GGA-PBEsol gives tetragonal rubidium cobalt phosphide (RbCo2P2) in I4/mmm (on the lattice of CsCo2P2) a mean nearest-neighbour distance of 2.446 angstrom and a ⟨d⟩ from the Rb site to its 20 NNs of 3.730 angstrom.